DFT results

| Compound | Symmetry | Theory | E_hull [meV/atom] | E_coh [eV atom⁻¹] | Electronic density of states at the Fermi level N(E_F) [per eV per atom] | Bare Sommerfeld coefficient [mJ/(mol K²)] | Volumetric mass density [g/cm^3] | Energy of formation including the spin-orbit interaction [eV atom⁻¹] |
|---|---|---|---|---|---|---|---|---|
| O6RhRuSn | P42nm | r²SCAN | 73 | 4.85 | 0.25 | 5.31 | 7.00 | -1.287 |
| B2Ir5NiSc2 | P4/mbm | r²SCAN | 28 | 6.82 | 0.31 | 7.4 | 14.37 | -0.734 |